Calculated properties

α-sodium aluminate [#166] | r²SCANh | unit cell volume (hexagonal axes, 12 atoms) 111.6 Å³
InSbNAs [#156] | DFT (LDA) | unit cell volume (4 atoms) 87.26 Å³
HfLa2SrRb4O8 [#64] | r²SCAN+rVV10 | volume of the conventional unit cell 1156 Å³ | number of formula units Z 4 | volume per atom 18.07 Å³
GaTi4N2H [#156] | DFT-PBEsol | unit cell volume (Z = 1) 87.52 Å³
Ca4Cu3NiSi8 (calcium copper nickel silicide) [#12] | PET-OMat-S (machine-learned potential) | cell volume (32 atoms) 584.8 Å³
Rb2KYF6 (rubidium potassium yttrium fluoride) [#14] | DFT-HSE06 | unit-cell volume (Z = 2) 404.4 Å³ | volume per atom 20.22 Å³
ordered Ti0.75Zr0.25O2 [#6] | DFT-r2SCAN | unit cell volume (12 atoms) 211.6 Å³
V2SiO5 [Fddd] | r²SCAN+U | volume of the unit cell (64 atoms) 718.1 Å³ | volume per atom 11.22 Å³
Rh2As2SeS [#6] | DFT-PBEsol | cell volume V 103.1 Å³ | number of formula units Z 1
MgVO4H2 [#14] | r²SCAN+D3 | volume of the unit cell 127.7 Å³ | number of formula units Z 2
L21 ZnNi2Ge | r²SCAN+rVV10 | volume of the conventional unit cell (16 atoms) 186.7 Å³
NiAs-type niobium monosulfide | SCAN | conventional cell volume 62.89 Å³ | number of atoms in the cell 4 | volume per atom 15.72 Å³
LuGaO3 (lutetium gallium oxide) [#12] | MACE-MPA-0 (machine-learned potential) | volume of the conventional unit cell 261.7 Å³ | number of formula units Z 4
Cu2TlAlS4 (copper thallium aluminum sulfide) [#82] | DFT-r2SCAN | conventional cell volume 323.2 Å³ | number of atoms in the cell 16
AlSe2 (aluminum selenide) [#1] | DFT-r2SCAN | unit cell volume (Z = 2) 154.4 Å³
ordered Mg0.5Hg0.5Te [#122] | DFT-r2SCAN | cell volume (16 atoms) 553.3 Å³